DFT results

Crystal; Space group; Method; Result
ordered Pd3In0.5Al0.5; P4/mmm; r2SCAN meta-GGA; "states at the Fermi level per eV per atom of its element (Pd 4d) 0.77; states at the Fermi level per eV per atom of its element (In 5s) 0.19; states at the Fermi level per eV per atom of its element (In 5p) 0.15; states at the Fermi level per eV per atom of its element (Al 3p) 0.14"
La5Pd2Au5; C2/m; r2SCAN meta-GGA; "states at the Fermi level per eV per atom of its element (La 5d) 0.86; states at the Fermi level per eV per atom of its element (La 4f) 0.096; states at the Fermi level per eV per atom of its element (Pd 4d) 0.10; states at the Fermi level per eV per atom of its element (Au 5d) 0.053"
ordered Hf0.5Zr0.5Ni2In; P-6m2; r2SCAN meta-GGA; "states at the Fermi level per eV per atom of its element (Hf 5d) 0.68; states at the Fermi level per eV per atom of its element (Zr 4d) 0.77; states at the Fermi level per eV per atom of its element (Ni 3d) 0.45; states at the Fermi level per eV per atom of its element (In 5s) 0.023; states at the Fermi level per eV per atom of its element (In 5p) 0.51"
ZnLa2Sr; P4mm; r2SCAN meta-GGA; "states at the Fermi level per eV per atom of its element (Sr 4d) 0.70; states at the Fermi level per eV per atom of its element (La 5d) 1.07; states at the Fermi level per eV per atom of its element (La 4f) 0.12; states at the Fermi level per eV per atom of its element (Zn 3d) 0.009"
Sn3VLa; P6_3/mmc; r2SCAN meta-GGA; "states at the Fermi level per eV per atom of its element (La 5d) 0.039; states at the Fermi level per eV per atom of its element (La 4f) 0.016; states at the Fermi level per eV per atom of its element (V 3d) 0.15; states at the Fermi level per eV per atom of its element (Sn 5s) 0.001; states at the Fermi level per eV per atom of its element (Sn 5p) 0.034"
PtRhMn6; P4/mmm; r2SCAN meta-GGA; "states at the Fermi level per eV per atom of its element (Mn 3d) 0.34; states at the Fermi level per eV per atom of its element (Rh 4d) 0.15; states at the Fermi level per eV per atom of its element (Pt 5d) 0.085"
Ba6SbSe2I3; C2/m; r²SCAN+rVV10; "states at the Fermi level per eV per atom of its element (Ba 5d) 0.67; states at the Fermi level per eV per atom of its element (Sb 5s) 0.001; states at the Fermi level per eV per atom of its element (Sb 5p) 0.055; states at the Fermi level per eV per atom of its element (Se 4p) 0.027; states at the Fermi level per eV per atom of its element (I 5p) 0.031"
Ga2Co3Tb; P6/mmm; r2SCAN meta-GGA; "states at the Fermi level per eV per atom of its element (Tb 5d) 0.37; states at the Fermi level per eV per atom of its element (Co 3d) 0.72; states at the Fermi level per eV per atom of its element (Ga 4s) 0.020; states at the Fermi level per eV per atom of its element (Ga 4p) 0.24"
PtMgCa; P-62m; r2SCAN meta-GGA; "states at the Fermi level per eV per atom of its element (Ca 3d) 0.25; states at the Fermi level per eV per atom of its element (Pt 5d) 0.11"
PtErAs; P6_3/mmc; r2SCAN meta-GGA; "states at the Fermi level per eV per atom of its element (Er 5d) 0.31; states at the Fermi level per eV per atom of its element (Pt 5d) 0.086; states at the Fermi level per eV per atom of its element (As 4s) 0.010; states at the Fermi level per eV per atom of its element (As 4p) 0.097"
PtTi3N; Cmcm; r2SCAN meta-GGA; "states at the Fermi level per eV per atom of its element (Ti 3d) 0.85; states at the Fermi level per eV per atom of its element (Pt 5d) 0.36; states at the Fermi level per eV per atom of its element (N 2p) 0.059"
Sc4BiSbSe2; P2/m; r2SCAN meta-GGA; "states at the Fermi level per eV per atom of its element (Sc 3d) 0.84; states at the Fermi level per eV per atom of its element (Bi 6s) 0.004; states at the Fermi level per eV per atom of its element (Bi 6p) 0.13; states at the Fermi level per eV per atom of its element (Sb 5s) 0.005; states at the Fermi level per eV per atom of its element (Sb 5p) 0.098; states at the Fermi level per eV per atom of its element (Se 4p) 0.051"
Sc5Ga5Al2; C2/m; r2SCAN meta-GGA; "states at the Fermi level per eV per atom of its element (Sc 3d) 0.71; states at the Fermi level per eV per atom of its element (Ga 4s) 0.023; states at the Fermi level per eV per atom of its element (Ga 4p) 0.22; states at the Fermi level per eV per atom of its element (Al 3p) 0.22"
SrYPd10; Pmmm; r2SCAN meta-GGA; "states at the Fermi level per eV per atom of its element (Sr 4d) 0.17; states at the Fermi level per eV per atom of its element (Y 4d) 0.23; states at the Fermi level per eV per atom of its element (Pd 4d) 0.99"
In5Au2Sc4; P2/m; r2SCAN meta-GGA; "states at the Fermi level per eV per atom of its element (Sc 3d) 0.72; states at the Fermi level per eV per atom of its element (Au 5d) 0.062; states at the Fermi level per eV per atom of its element (In 5s) 0.035; states at the Fermi level per eV per atom of its element (In 5p) 0.27"
PtPd6Mg; P4/mmm; r2SCAN meta-GGA; "states at the Fermi level per eV per atom of its element (Pd 4d) 1.31; states at the Fermi level per eV per atom of its element (Pt 5d) 1.73"
AlZn3Zr2; Fmmm; r2SCAN meta-GGA; "states at the Fermi level per eV per atom of its element (Zr 4d) 1.00; states at the Fermi level per eV per atom of its element (Zn 3d) 0.016; states at the Fermi level per eV per atom of its element (Al 3p) 0.15"
Ga4Ru5Fe; P4/mmm; r2SCAN meta-GGA; "states at the Fermi level per eV per atom of its element (Fe 3d) 0.41; states at the Fermi level per eV per atom of its element (Ru 4d) 1.46; states at the Fermi level per eV per atom of its element (Ga 4s) 0.008; states at the Fermi level per eV per atom of its element (Ga 4p) 0.13"
Cu3Al; P4/mmm; r2SCAN meta-GGA; "states at the Fermi level per eV per atom of its element (Cu 3d) 0.093; states at the Fermi level per eV per atom of its element (Al 3p) 0.49"
Sn3IrS8; C2/m; r²SCAN+rVV10; "states at the Fermi level per eV per atom of its element (Sn 5s) 0.017; states at the Fermi level per eV per atom of its element (Sn 5p) 0.029; states at the Fermi level per eV per atom of its element (Ir 5d) 0.83; states at the Fermi level per eV per atom of its element (S 3p) 0.46"
Zn3Au4Zr; R-3m; r2SCAN meta-GGA; "states at the Fermi level per eV per atom of its element (Zr 4d) 1.42; states at the Fermi level per eV per atom of its element (Au 5d) 0.090; states at the Fermi level per eV per atom of its element (Zn 3d) 0.007"
Ga2Ni6B; Fm-3m; r2SCAN meta-GGA; "states at the Fermi level per eV per atom of its element (Ni 3d) 0.60; states at the Fermi level per eV per atom of its element (Ga 4s) 0.014; states at the Fermi level per eV per atom of its element (Ga 4p) 0.35; states at the Fermi level per eV per atom of its element (B 2p) 0.18"
Ga4CoTi5; P4/mmm; r2SCAN meta-GGA; "states at the Fermi level per eV per atom of its element (Ti 3d) 0.99; states at the Fermi level per eV per atom of its element (Co 3d) 0.32; states at the Fermi level per eV per atom of its element (Ga 4s) 0.013; states at the Fermi level per eV per atom of its element (Ga 4p) 0.11"
Ti2ZrScN4; P2/m; r2SCAN meta-GGA; "states at the Fermi level per eV per atom of its element (Sc 3d) 0.26; states at the Fermi level per eV per atom of its element (Zr 4d) 0.40; states at the Fermi level per eV per atom of its element (Ti 3d) 0.94; states at the Fermi level per eV per atom of its element (N 2p) 0.097"
Zn6Sc5Y; Immm; r2SCAN meta-GGA; "states at the Fermi level per eV per atom of its element (Y 4d) 1.25; states at the Fermi level per eV per atom of its element (Sc 3d) 1.22; states at the Fermi level per eV per atom of its element (Zn 3d) 0.020"
SnTa3Se6; P63/mcm; r2SCAN meta-GGA; "states at the Fermi level per eV per atom of its element (Sn 5s) 0.011; states at the Fermi level per eV per atom of its element (Sn 5p) 0.13; states at the Fermi level per eV per atom of its element (Ta 5d) 0.76; states at the Fermi level per eV per atom of its element (Se 4p) 0.072"
Nb2TaScC4; P2/m; r2SCAN meta-GGA; "states at the Fermi level per eV per atom of its element (Sc 3d) 0.18; states at the Fermi level per eV per atom of its element (Ta 5d) 0.33; states at the Fermi level per eV per atom of its element (Nb 4d) 0.53; states at the Fermi level per eV per atom of its element (C 2p) 0.16"
LaCo4Ga; P-6m2; r2SCAN meta-GGA; "states at the Fermi level per eV per atom of its element (La 5d) 0.39; states at the Fermi level per eV per atom of its element (La 4f) 0.091; states at the Fermi level per eV per atom of its element (Co 3d) 1.02; states at the Fermi level per eV per atom of its element (Ga 4s) 0.046; states at the Fermi level per eV per atom of its element (Ga 4p) 0.39"
PdLa4Ge2; I-42d; r2SCAN meta-GGA; "states at the Fermi level per eV per atom of its element (La 5d) 1.06; states at the Fermi level per eV per atom of its element (La 4f) 0.080; states at the Fermi level per eV per atom of its element (Pd 4d) 0.11; states at the Fermi level per eV per atom of its element (Ge 4s) 0.017; states at the Fermi level per eV per atom of its element (Ge 4p) 0.22"
HfY2Ge2; P4/mbm; r2SCAN meta-GGA; "states at the Fermi level per eV per atom of its element (Y 4d) 0.55; states at the Fermi level per eV per atom of its element (Hf 5d) 1.35; states at the Fermi level per eV per atom of its element (Ge 4s) 0.008; states at the Fermi level per eV per atom of its element (Ge 4p) 0.19"
Mg2La4Ca; R-3m; r2SCAN meta-GGA; "states at the Fermi level per eV per atom of its element (Ca 3d) 0.66; states at the Fermi level per eV per atom of its element (La 5d) 1.27; states at the Fermi level per eV per atom of its element (La 4f) 0.13"
ScY2S3; P-3m1; r2SCAN meta-GGA; "states at the Fermi level per eV per atom of its element (Y 4d) 0.70; states at the Fermi level per eV per atom of its element (Sc 3d) 1.01; states at the Fermi level per eV per atom of its element (S 3p) 0.072"